According to r2SCAN, hexagonal LiCdBO₃ has a constant-volume heat capacity at 50 K of 16.8 J/(mol K), a constant-volume heat capacity at 100 K of 40.8 J/(mol K), a constant-volume heat capacity at 200 K of 78.0 J/(mol K), a constant-volume heat capacity at 298 K of 99.6 J/(mol K), a constant-volume heat capacity at 600 K of 129.6 J/(mol K) and a constant-volume heat capacity at 1000 K of 141.6 J/(mol K).
According to r2SCAN, rhombohedral Ir1 La6 O12 (R3̄, no. 148) has a constant-volume heat capacity at 50 K of 80 J/(mol K), a constant-volume heat capacity at 100 K of 192 J/(mol K), a constant-volume heat capacity at 200 K of 332 J/(mol K), a constant-volume heat capacity at 298 K of 395 J/(mol K), a constant-volume heat capacity at 600 K of 452 J/(mol K) and a constant-volume heat capacity at 1000 K of 466 J/(mol K).
At the r2SCAN level, alpha-LiIO₃ shows a constant-volume heat capacity at 50 K of 19.0 J/(mol K), a constant-volume heat capacity at 100 K of 45.0 J/(mol K), a constant-volume heat capacity at 200 K of 78.5 J/(mol K), a constant-volume heat capacity at 298 K of 96.0 J/(mol K), a constant-volume heat capacity at 600 K of 115.0 J/(mol K) and a constant-volume heat capacity at 1000 K of 121.0 J/(mol K). In experiments on it, the heat capacity is 106 J/(mol K) (hexagonal).
At the r2SCAN level, PbSb2O6-type SrSb₂O₆ (P3̄1m, no. 162) shows a constant-volume heat capacity at 50 K of 28.8 J/(mol K), a constant-volume heat capacity at 100 K of 68.4 J/(mol K), a constant-volume heat capacity at 200 K of 129.6 J/(mol K), a constant-volume heat capacity at 298 K of 166.5 J/(mol K), a constant-volume heat capacity at 600 K of 206.1 J/(mol K) and a constant-volume heat capacity at 1000 K of 217.8 J/(mol K).
At the r²SCAN+rVV10 level, rhombohedral P2 Se6 Te1 (R3, no. 146) shows a constant-volume heat capacity at 50 K of 90.9 J/(mol K), a constant-volume heat capacity at 100 K of 145.8 J/(mol K), a constant-volume heat capacity at 200 K of 189.0 J/(mol K), a constant-volume heat capacity at 298 K of 205.2 J/(mol K), a constant-volume heat capacity at 600 K of 219.6 J/(mol K) and a constant-volume heat capacity at 1000 K of 222.3 J/(mol K).
According to r2SCAN, orthorhombic N2 Se1 Sr4 (Cmcm, no. 63) has a constant-volume heat capacity at 50 K of 57.4 J/(mol K), a constant-volume heat capacity at 100 K of 111.3 J/(mol K), a constant-volume heat capacity at 200 K of 150.5 J/(mol K), a constant-volume heat capacity at 298 K of 162.4 J/(mol K), a constant-volume heat capacity at 600 K of 171.5 J/(mol K) and a constant-volume heat capacity at 1000 K of 173.6 J/(mol K).
At the r²SCAN+U level, monoclinic F11 Mn6 O1 (C2, no. 5) shows a constant-volume heat capacity at 50 K of 76 J/(mol K), a constant-volume heat capacity at 100 K of 202 J/(mol K), a constant-volume heat capacity at 200 K of 342 J/(mol K), a constant-volume heat capacity at 298 K of 392 J/(mol K), a constant-volume heat capacity at 600 K of 434 J/(mol K) and a constant-volume heat capacity at 1000 K of 443 J/(mol K).
At the r²SCAN+U level, BiCoRuO6 (P312) shows a constant-volume heat capacity at 50 K of 27.9 J/(mol K), a constant-volume heat capacity at 100 K of 66.6 J/(mol K), a constant-volume heat capacity at 200 K of 132.3 J/(mol K), a constant-volume heat capacity at 298 K of 170.1 J/(mol K), a constant-volume heat capacity at 600 K of 207.9 J/(mol K) and a constant-volume heat capacity at 1000 K of 218.7 J/(mol K).
At the r2SCAN level, orthorhombic Ag1 Cu1 S1 (Pnma, no. 62) shows a constant-volume heat capacity at 50 K of 34.2 J/(mol K), a constant-volume heat capacity at 100 K of 51.3 J/(mol K), a constant-volume heat capacity at 200 K of 65.7 J/(mol K), a constant-volume heat capacity at 298 K of 70.5 J/(mol K), a constant-volume heat capacity at 600 K of 73.5 J/(mol K) and a constant-volume heat capacity at 1000 K of 74.4 J/(mol K).
At the r2SCAN level, cubic Co7 Fe9 (Pm3̄m, no. 221) shows a constant-volume heat capacity at 50 K of 35 J/(mol K), a constant-volume heat capacity at 100 K of 171 J/(mol K), a constant-volume heat capacity at 200 K of 314 J/(mol K), a constant-volume heat capacity at 298 K of 357 J/(mol K), a constant-volume heat capacity at 600 K of 389 J/(mol K) and a constant-volume heat capacity at 1000 K of 395 J/(mol K).
At the r2SCAN level, rhombohedral Ba1 C4 Mg3 O12 (R32, no. 155) shows a constant-volume heat capacity at 50 K of 46 J/(mol K), a constant-volume heat capacity at 100 K of 134 J/(mol K), a constant-volume heat capacity at 200 K of 246 J/(mol K), a constant-volume heat capacity at 298 K of 308 J/(mol K), a constant-volume heat capacity at 600 K of 410 J/(mol K) and a constant-volume heat capacity at 1000 K of 460 J/(mol K).
At the r²SCAN+U level, monoclinic Ni1 O6 Sb1 Sn1 (C2/c, no. 15) shows a constant-volume heat capacity at 50 K of 24.3 J/(mol K), a constant-volume heat capacity at 100 K of 65.7 J/(mol K), a constant-volume heat capacity at 200 K of 132.3 J/(mol K), a constant-volume heat capacity at 298 K of 169.2 J/(mol K), a constant-volume heat capacity at 600 K of 207.9 J/(mol K) and a constant-volume heat capacity at 1000 K of 217.8 J/(mol K).
According to r2SCAN, full-Heusler Co₂VSi has a constant-volume heat capacity at 50 K of 9.6 J/(mol K), a constant-volume heat capacity at 100 K of 41.6 J/(mol K), a constant-volume heat capacity at 200 K of 76.8 J/(mol K), a constant-volume heat capacity at 298 K of 88.4 J/(mol K), a constant-volume heat capacity at 600 K of 96.8 J/(mol K) and a constant-volume heat capacity at 1000 K of 98.8 J/(mol K).
According to r²SCAN+U, CuMn2(PO4)3 (P-1) has a constant-volume heat capacity at 50 K of 41 J/(mol K), a constant-volume heat capacity at 100 K of 113 J/(mol K), a constant-volume heat capacity at 200 K of 225 J/(mol K), a constant-volume heat capacity at 298 K of 293 J/(mol K), a constant-volume heat capacity at 600 K of 389 J/(mol K) and a constant-volume heat capacity at 1000 K of 425 J/(mol K).
At the r2SCAN level, monoclinic Nd2 O12 S3 (C2/c, no. 15) shows a constant-volume heat capacity at 50 K of 63 J/(mol K), a constant-volume heat capacity at 100 K of 138 J/(mol K), a constant-volume heat capacity at 200 K of 221 J/(mol K), a constant-volume heat capacity at 298 K of 275 J/(mol K), a constant-volume heat capacity at 600 K of 362 J/(mol K) and a constant-volume heat capacity at 1000 K of 398 J/(mol K). In experiments on Nd2 O12 S3 (C2/c), the heat capacity is 272.6 J/(mol K) (298.15 K).
According to r²SCAN+U, BaCo(SO4)2 (P-1) has a constant-volume heat capacity at 50 K of 48 J/(mol K), a constant-volume heat capacity at 100 K of 101 J/(mol K), a constant-volume heat capacity at 200 K of 161 J/(mol K), a constant-volume heat capacity at 298 K of 199 J/(mol K), a constant-volume heat capacity at 600 K of 258 J/(mol K) and a constant-volume heat capacity at 1000 K of 282 J/(mol K).
According to r2SCAN, orthorhombic As1 K1 O3 (P2₁2₁2₁, no. 19) has a constant-volume heat capacity at 50 K of 30.0 J/(mol K), a constant-volume heat capacity at 100 K of 55.0 J/(mol K), a constant-volume heat capacity at 200 K of 81.5 J/(mol K), a constant-volume heat capacity at 298 K of 95.5 J/(mol K), a constant-volume heat capacity at 600 K of 114.0 J/(mol K) and a constant-volume heat capacity at 1000 K of 120.5 J/(mol K). In the lab, As1 K1 O3 (phase not stated) shows a heat capacity of 106 J/(mol K) (290 to 372 K, mean over range, previously fused).
At the r²SCAN+U level, triclinic Cr1 Cu1 Mn2 O6 (P1, no. 1) shows a constant-volume heat capacity at 50 K of 14 J/(mol K), a constant-volume heat capacity at 100 K of 58 J/(mol K), a constant-volume heat capacity at 200 K of 141 J/(mol K), a constant-volume heat capacity at 298 K of 187 J/(mol K), a constant-volume heat capacity at 600 K of 231 J/(mol K) and a constant-volume heat capacity at 1000 K of 242 J/(mol K).
According to r2SCAN, rhombohedral Hg1 Mg1 S2 (R3m, no. 160) has a constant-volume heat capacity at 50 K of 30.4 J/(mol K), a constant-volume heat capacity at 100 K of 54.8 J/(mol K), a constant-volume heat capacity at 200 K of 82.0 J/(mol K), a constant-volume heat capacity at 298 K of 90.8 J/(mol K), a constant-volume heat capacity at 600 K of 97.6 J/(mol K) and a constant-volume heat capacity at 1000 K of 98.8 J/(mol K).
According to r²SCAN+U, orthorhombic Mg1 Mn2 O8 V2 (Amm2, no. 38) has a constant-volume heat capacity at 50 K of 38 J/(mol K), a constant-volume heat capacity at 100 K of 105 J/(mol K), a constant-volume heat capacity at 200 K of 196 J/(mol K), a constant-volume heat capacity at 298 K of 242 J/(mol K), a constant-volume heat capacity at 600 K of 296 J/(mol K) and a constant-volume heat capacity at 1000 K of 313 J/(mol K).
At the r2SCAN level, monoclinic Bi1 Na1 O2 (C2/c, no. 15) shows a constant-volume heat capacity at 50 K of 24.8 J/(mol K), a constant-volume heat capacity at 100 K of 50.0 J/(mol K), a constant-volume heat capacity at 200 K of 76.4 J/(mol K), a constant-volume heat capacity at 298 K of 86.8 J/(mol K), a constant-volume heat capacity at 600 K of 96.0 J/(mol K) and a constant-volume heat capacity at 1000 K of 98.4 J/(mol K).
According to r²SCAN+rVV10, hexagonal K1 Sb1 Zn1 (P6₃/mmc, no. 194) has a constant-volume heat capacity at 50 K of 35.4 J/(mol K), a constant-volume heat capacity at 100 K of 58.5 J/(mol K), a constant-volume heat capacity at 200 K of 69.9 J/(mol K), a constant-volume heat capacity at 298 K of 72.6 J/(mol K), a constant-volume heat capacity at 600 K of 74.1 J/(mol K) and a constant-volume heat capacity at 1000 K of 74.7 J/(mol K).
According to r2SCAN, orthorhombic Co3 Cs2 S4 (Ibam, no. 72) has a constant-volume heat capacity at 50 K of 77.4 J/(mol K), a constant-volume heat capacity at 100 K of 138.6 J/(mol K), a constant-volume heat capacity at 200 K of 192.6 J/(mol K), a constant-volume heat capacity at 298 K of 208.8 J/(mol K), a constant-volume heat capacity at 600 K of 220.5 J/(mol K) and a constant-volume heat capacity at 1000 K of 223.2 J/(mol K).
At the r²SCAN+U level, orthorhombic Ba2 F1 O3 V1 (Pmmn, no. 59) shows a constant-volume heat capacity at 50 K of 35.0 J/(mol K), a constant-volume heat capacity at 100 K of 81.2 J/(mol K), a constant-volume heat capacity at 200 K of 129.5 J/(mol K), a constant-volume heat capacity at 298 K of 149.8 J/(mol K), a constant-volume heat capacity at 600 K of 167.3 J/(mol K) and a constant-volume heat capacity at 1000 K of 172.2 J/(mol K).
According to r2SCAN, LaRhIn5 (P4/mmm) has a constant-volume heat capacity at 50 K of 85.4 J/(mol K), a constant-volume heat capacity at 100 K of 140.7 J/(mol K), a constant-volume heat capacity at 200 K of 164.5 J/(mol K), a constant-volume heat capacity at 298 K of 170.1 J/(mol K), a constant-volume heat capacity at 600 K of 173.6 J/(mol K) and a constant-volume heat capacity at 1000 K of 174.3 J/(mol K).
According to r²SCAN+rVV10, monoclinic Se3 Si2 Te1 (Cm, no. 8) has a constant-volume heat capacity at 50 K of 55.8 J/(mol K), a constant-volume heat capacity at 100 K of 87.0 J/(mol K), a constant-volume heat capacity at 200 K of 120.0 J/(mol K), a constant-volume heat capacity at 298 K of 133.8 J/(mol K), a constant-volume heat capacity at 600 K of 145.2 J/(mol K) and a constant-volume heat capacity at 1000 K of 148.2 J/(mol K).
According to r2SCAN, B₂O₃-I has a constant-volume heat capacity at 50 K of 6.5 J/(mol K), a constant-volume heat capacity at 100 K of 21.0 J/(mol K), a constant-volume heat capacity at 200 K of 44.0 J/(mol K), a constant-volume heat capacity at 298 K of 61.5 J/(mol K), a constant-volume heat capacity at 600 K of 94.5 J/(mol K) and a constant-volume heat capacity at 1000 K of 111.5 J/(mol K). As measured, it has a heat capacity of 62.93 J/(mol K) (α (hexagonal), single crystal).
At the r2SCAN level, cubic Ba (Im3̄m, no. 229) shows a constant-volume heat capacity at 50 K of 20.8 J/(mol K), a constant-volume heat capacity at 100 K of 23.8 J/(mol K), a constant-volume heat capacity at 200 K of 24.7 J/(mol K), a constant-volume heat capacity at 298 K of 24.8 J/(mol K), a constant-volume heat capacity at 600 K of 24.9 J/(mol K) and a constant-volume heat capacity at 1000 K of 24.9 J/(mol K). Measurements on Ba (Im-3m) find a heat capacity of 28.09 J/(mol K) (bcc).
According to r2SCAN, cubic Ga2 N1 V3 (P4₁32, no. 213) has a constant-volume heat capacity at 50 K of 15.6 J/(mol K), a constant-volume heat capacity at 100 K of 60.0 J/(mol K), a constant-volume heat capacity at 200 K of 108.6 J/(mol K), a constant-volume heat capacity at 298 K of 127.2 J/(mol K), a constant-volume heat capacity at 600 K of 143.4 J/(mol K) and a constant-volume heat capacity at 1000 K of 147.0 J/(mol K).
According to r²SCAN+U, rhombohedral Cr1 Mo1 O3 (R3̄, no. 148) has a constant-volume heat capacity at 50 K of 7.0 J/(mol K), a constant-volume heat capacity at 100 K of 28.0 J/(mol K), a constant-volume heat capacity at 200 K of 68.0 J/(mol K), a constant-volume heat capacity at 298 K of 91.5 J/(mol K), a constant-volume heat capacity at 600 K of 114.5 J/(mol K) and a constant-volume heat capacity at 1000 K of 121.0 J/(mol K).
According to r2SCAN, tetragonal Co1 Cu2 O2 Se2 Sr2 (I4/mmm, no. 139) has a constant-volume heat capacity at 50 K of 75.6 J/(mol K), a constant-volume heat capacity at 100 K of 143.1 J/(mol K), a constant-volume heat capacity at 200 K of 191.7 J/(mol K), a constant-volume heat capacity at 298 K of 207.0 J/(mol K), a constant-volume heat capacity at 600 K of 219.6 J/(mol K) and a constant-volume heat capacity at 1000 K of 222.3 J/(mol K).
According to r2SCAN, α-Cu(NO₃)₂ has a constant-volume heat capacity at 50 K of 37.8 J/(mol K), a constant-volume heat capacity at 100 K of 75.6 J/(mol K), a constant-volume heat capacity at 200 K of 113.4 J/(mol K), a constant-volume heat capacity at 298 K of 137.7 J/(mol K), a constant-volume heat capacity at 600 K of 184.5 J/(mol K) and a constant-volume heat capacity at 1000 K of 206.1 J/(mol K).